DFT results

SrAl4 [I4/mmm], temperature: 1000
functional: PET-OMAD, anharmonic (SCPH), on a structure that the potential relaxed and DFT didn't
vibrational entropy at 1000 K by SCPH in a learned potential: 298.0 J/(mol K)
temperature from which it is stable by SCPH in a learned potential: 0.0 K
anharmonicity σ, without zero-point motion, at 1000 K by SCPH in a learned potential: 0.42